First-principles data

With SG4, we obtain for HfZrSi₄C₆ (Cm) a volume of the unit cell of 285.8 Å³ and a number of formula units Z of 2.